hexagonal KSrP (P$\bar{6}$2m, #189) by r²SCAN+rVV10 => unit cell volume 277.8 Å³, number of atoms in the cell 9, volume per atom 30.87 Å³
monoclinic Pb$_2$AuBr$_5$ (P2$_1$/c, #14) by r²SCAN+rVV10 => cell volume (Z = 2) 488.3 Å³
tetragonal Nb$_4$VIr$_5$ (P4/mmm, #123) by SevenNet-0 (machine-learned potential) => volume of the unit cell (10 atoms) 158.3 Å³
KCuPaSe4 (P21/m) by r²SCAN+rVV10 => unit cell volume (14 atoms) 347.9 Å³
rhombohedral K$_{12}$Hg$_2$BiTe$_5$ (R$\bar{3}$m, #166) by r²SCAN+rVV10 => unit cell volume (hexagonal axes) 4997 Å³, number of formula units Z 6, volume per atom 41.64 Å³
NaScP2O7 (C2) by MACE-MPA-0 (machine-learned potential) => conventional cell volume (22 atoms) 267.8 Å³
rhombohedral ordered Ti$_{0.5}$Hf$_{0.5}$ (R$\bar{3}$m, #166) by PBEsol => unit cell volume (hexagonal axes) 115.5 Å³, number of atoms in the cell 6
monoclinic Pd$_8$AuAl$_2$ (C2/m, #12) by r²SCAN => cell volume 327.4 Å³, number of formula units Z 2
NaSb (P21/c) by HSE06 => cell volume (16 atoms) 478.1 Å³
tetragonal Cu$_3$Sn (I4/mmm, #139) by MACE-MPA-0 (machine-learned potential) => conventional cell volume (8 atoms) 115.3 Å³
orthorhombic SrHfO$_3$ (Imma, #74) by PBEsol => cell volume 268.9 Å³, number of atoms in the cell 20
VCo2Ga4 (R-3m) by r²SCAN => volume of the unit cell (hexagonal axes) 282.9 Å³, number of atoms in the cell 21
tetragonal CuIn$_3$P$_2$S$_2$ (P$\bar{4}$m2, #115) by PBEsol => volume of the unit cell (8 atoms) 184.3 Å³, volume per atom 23.03 Å³
monoclinic CuCdAlTe$_3$ (Cm, #8) by r²SCAN => unit cell volume 357.7 Å³, number of formula units Z 2
monoclinic Y$_2$Zn$_2$S$_5$ (C2/c, #15) by r²SCAN => conventional cell volume 835.6 Å³, number of formula units Z 4
SnSi2 (P6/mmm) by PBEsol => unit cell volume (3 atoms) 58.59 Å³, volume per atom 19.53 Å³
monoclinic Pt$_2$Co$_2$SiGe$_3$ (Pm, #6) by LDA => unit-cell volume 111.8 Å³, number of formula units Z 1, volume per atom 13.98 Å³
monoclinic InAl$_2$NSb$_2$ (Cm, #8) by PBEsol => unit cell volume 265.8 Å³, number of atoms in the cell 12, volume per atom 22.15 Å³
rhombohedral Li$_3$BaCd$_2$P$_3$ (R3m, #160) by r²SCAN => unit cell volume (hexagonal axes) 556.7 Å³, number of formula units Z 3
RuPbS4 (Cmmm) by PET-OMat-S (machine-learned potential) => unit cell volume 274.8 Å³, number of formula units Z 2
orthorhombic Mg$_2$H$_2$SiO$_5$ (Imm2, #44) by PBEsol => volume of the unit cell (40 atoms) 462.7 Å³, volume per atom 11.57 Å³
Al2SeS (P-3m1) by PBE+D3(BJ) => volume of the unit cell 183.7 Å³, number of formula units Z 2, volume per atom 22.96 Å³
Co3Ag3Sb4 (P21/m) by r²SCAN+rVV10 => unit cell volume 721.6 Å³, number of atoms in the cell 40, volume per atom 18.04 Å³
trigonal ordered W$_{0.25}$Mo$_{0.75}$TeSe (P3m1, #156) by r²SCAN+rVV10 => volume of the conventional unit cell 276.4 Å³, number of atoms in the cell 12, volume per atom 23.03 Å³
orthorhombic Ta$_5$WCo$_6$ (Immm, #71) by HSEsol (remark: doubtful: a missing or small moment may come from starting with too little spin, or none) => volume of the conventional unit cell 320.9 Å³, number of formula units Z 2
Pt3AgAu (P1) by EAM (force field) => cell volume (Z = 3) 233.0 Å³
orthorhombic Y$_{11}$Rh$_4$Ga$_9$ (Cmmm, #65) by r²SCAN => unit cell volume (Z = 2) 1043 Å³
trigonal Al$_6$P$_2$AsSb$_3$ (P3m1, #156) by HSE06 => volume of the unit cell (Z = 1) 301.7 Å³, volume per atom 25.14 Å³
SrGeIrO5 (C2/c) by r²SCAN => volume of the conventional unit cell 409.6 Å³, number of atoms in the cell 32
chalcopyrite MgSnAs$_2$ by HISS => volume of the conventional unit cell 436.2 Å³, number of atoms in the cell 16
orthorhombic BaCu$_2$In (Pmma, #51) by SevenNet-l3i5 (machine-learned potential) => cell volume 191.0 Å³, number of atoms in the cell 8, volume per atom 23.88 Å³
hexagonal MoPtS$_4$ (P$\bar{6}$m2, #187) by LDA => unit cell volume (Z = 1) 105.4 Å³